DFT results

With DFT (r2SCAN), we obtain for Ce2Rh2Ga (space group P-1) a magnetic moment per formula unit of 0.00 μB.

With DFT (r2SCAN), we obtain for Ni$_{4}$Ti$_{11}$Zn$_{9}$ (space group Cmmm) a total magnetic moment per formula unit of 5.92 μB.

With DFT (r2SCAN), we obtain for C$_{2}$Nb$_{3}$ (space group C2/m) a total magnetic moment of 0.00 μB/formula unit.

With DFT (r2SCAN), we obtain for Al$_{4}$C$_{4}$Hf (space group P-3m1) a magnetic moment per formula unit of 0.00 μB.

Calculations on O$_{6}$RuTe$_{2}$ (space group P2$_{1}$/c) with DFT (r2SCAN) yield a total spin moment of 0.00 μB per formula unit.

With DFT (PBEsol), we obtain for Pd$_{2}$SnTh$_{2}$ (space group Cmmm) a magnetic moment per formula unit of 0.00 μB.

Calculations on B$_{4}$Fe$_{2}$Mo (space group Immm) with LDA (VWN) (remark: other calculations of this phase find no net moment) yield a total spin moment of 1.29 μB/formula unit.

With DFT (PBE), we obtain for EuMoN$_{2}$ (space group R-3m) a magnetic moment per formula unit of 6.46 μB.

Calculations on K$_{2}$Nb$_{4}$O$_{13}$V$_{2}$ (space group C2/m) with DFT (r2SCAN) yield a total magnetic moment of 0.00 μB per formula unit.

Calculations on Br$_{6}$Cu$_{2}$Tc (space group P2$_{1}$/c) with DFT (r2SCAN) yield a total spin moment of 0.00 μB per formula unit.

With r²SCAN+rVV10, we obtain for Bi$_{15}$Te$_{22}$ (space group Cm) a net magnetic moment of 0.00 μB per formula unit.

Calculations on HgO$_{6}$V$_{2}$ (space group P-1) with r²SCAN+rVV10 yield a magnetic moment of 0.00 μB per formula unit.

Calculations on MnReIr10 (space group C2/m) with rev-vdW-DF2 (remark: another spin order may be lower) yield a total spin moment per formula unit of 2.03 μB.

Calculations on Ge$_{2}$Si$_{13}$Ti$_{33}$ (space group F222) with DFT (r2SCAN) yield a net magnetic moment of 0.29 μB per formula unit.

Calculations on CdO$_{10}$P$_{2}$V$_{2}$ (space group Fdd2) with r²SCAN+U (remark: the magnetic order is undecided) yield a net magnetic moment of 2.00 μB per formula unit.

With DFT (r2SCAN), we obtain for In$_{3}$Np (space group Pm-3m) a total magnetic moment per formula unit of 0.00 μB.

Calculations on AlPS (space group Pnma) with DFT (r2SCAN) yield a total spin moment of 0.00 μB/formula unit.

Calculations on CrN$_{4}$Ti$_{3}$ (space group R-3m) with DFT (PBEsol) (remark: another spin order may be lower) yield a net moment m per formula unit of 2.01 Bohr magnetons.

With DFT (r2SCAN), we obtain for Mn2NdSi2 (space group I4/mmm, #139) (remark: 4f moments left out) a net magnetic moment of 0.00 μB/formula unit.

Calculations on Li$_{3}$NbPd$_{2}$ (space group P4/mmm) with DFT (r2SCAN) yield a net moment of 0.00 μB/formula unit.

Calculations on Al$_{2}$Zn (space group P-3m1) with DFT (r2SCAN) yield a net moment per formula unit of 0.00 μB.

Calculations on Ag$_{2}$AlCo (space group P3m1) with DFT-LDA (remark: doubtful; another spin order may be lower) yield a total magnetic moment per formula unit of 1.13 μB.

With r²SCAN+rVV10, we obtain for LaTe$_{6}$Y$_{4}$ (space group Cmcm) a magnetic moment of 0.00 μB/formula unit.

Calculations on O$_{6}$PbTi$_{2}$ (space group C2/m) with HSEsol yield a total magnetic moment of 0.00 μB per formula unit.

Calculations on Mg$_{2}$Sb (space group P-3m1) with r²SCAN+rVV10 yield a total spin moment of 0.00 μB/formula unit.

Calculations on GaLiN$_{4}$Sr$_{2}$Zn$_{2}$ (space group C2/m) with DFT (r2SCAN) yield a magnetic moment of 0.00 μB/formula unit.

With DFT (PBE), we obtain for FeNbO$_{6}$Sn$_{2}$ (space group Amm2) (remark: another spin order may be lower) a magnetic moment of 5.0 μB/formula unit.

With DFT (r2SCAN), we obtain for FMnMoNaO$_{4}$ (space group C2/c) a magnetic moment per formula unit of 0.00 μB.

With r²SCAN+U, we obtain for Co$_{7}$O$_{48}$SnSr$_{16}$Te$_{8}$ (space group P-1) (remark: the magnetic order is undecided) a total magnetic moment of 3.00 μB per formula unit.

With HSE06+SOC, we obtain for H$_{6}$KMnNa (space group P4$_{2}$/mmc) (remark: another spin order may be lower) a net moment of 3.00 μB/formula unit.

With DFT (r2SCAN), we obtain for Cd$_{2}$CuMn (space group P4/mmm) (remark: another spin order may be lower) a total magnetic moment of 4.00 μB/formula unit.

With DFT (r2SCAN), we obtain for AuBa$_{2}$Sn$_{16}$ (space group R-3m) a magnetic moment per formula unit of 0.00 μB.